DFT results

Within DFT-r2SCAN, Nb₃O₁₃Pb₄Sc (space group R3m, No. 160) is found to have a cell volume V (hexagonal axes) of 905.3 Å³ and a number of atoms in the cell of 63.
Br₂Pb (space group Fm3̄m, No. 225) was studied in HSEsol, where its conventional cell volume equals 384.7 Å³ and its number of formula units Z equals 4.
Within r2SCAN+rVV10, AgHgRhSn (space group F4̄3m, No. 216) is found to have a cell volume V of 286.9 Å³ and a number of atoms in the cell of 16.
Within PET-OMat-S (machine-learned potential), ZnCrO2 (space group Cmmm) (remark: doubtful: it relaxed to a cell whose proportions differ from the given one's by over 8%) is found to have a unit cell volume (8 atoms) of 88.29 Å³ and a volume per atom of 11.04 Å³.